## ZnBa₂Cl₆ in #7
r2SCAN+rVV10 results
cell volume V: 483.1 Å³
number of atoms in the cell: 18

## V₅Ti in #10
HISS results
remark: doubtful: it relaxed to a cell whose proportions differ from the given one's by over 8%
conventional cell volume: 81.87 Å³
number of atoms in the cell: 6
volume per atom: 13.65 Å³

## Cu2CdSiO4 in Ama2
MACE-MPA-0 (machine-learned potential) results
conventional cell volume (Z = 4): 403.0 Å³
volume per atom: 12.60 Å³

## Pb2CuZnO4 in P4/mmm
r²SCAN results
volume of the unit cell: 126.1 Å³
number of formula units Z: 1
volume per atom: 15.77 Å³

## La3Zn2Ga in P4/mmm
HSEsol results
volume of the unit cell: 155.9 Å³
number of formula units Z: 1

## Na7AgPd4Te8 in Pmn21
r²SCAN results
volume of the conventional unit cell (40 atoms): 1072 Å³
volume per atom: 26.79 Å³

## GaInO₃ in #221
GGA-PBE results
volume of the unit cell (5 atoms): 57.20 Å³

## Cs2SrHgCl6 in Fm-3m
HSE06 results
unit cell volume: 1344 Å³
number of atoms in the cell: 40